Rb2CuCr4O14·2H2O (P-1)
functional: r2SCAN
vibrational entropy (50 K): 89 J/(mol K)
vibrational entropy (100 K): 219 J/(mol K)
vibrational entropy (200 K): 429 J/(mol K)
vibrational entropy (298 K): 594 J/(mol K)
vibrational entropy (600 K): 950 J/(mol K)
vibrational entropy (1000 K): 1253 J/(mol K)

Sr6AgIn5 (Cmmm)
functional: r2SCAN
energy above hull: 33 meV/atom
cohesive energy: 2.62 eV/atom
states at Fermi level: 0.62 per eV per atom
unenhanced Sommerfeld coefficient: 17.5 mJ/(mol K²)
density: 5.09 g/cm³